## AgPdO3 in Cmmm
DFT-PBEsol results
density: 7.49 g/cm³
N(EF): 0.46 per eV per atom